Calculated properties

Within PBE+U, CdV2P2O10 (Fdd2) is found to have a total spin moment per formula unit of 2.00 μB.

Within r2SCAN meta-GGA, ZnAl2SnN4 (Pc) is found to have a total spin moment per formula unit of 0.00 μB.